Q: What does HSE give for Li5MgZnN3 (R3m)?
A: The theoretical least direct gap is 2.44 eV.

Task: estimate the HSE result for CrHgO₆Pb₂ (P2₁/m).
Answer: theoretical least direct gap 2.93 eV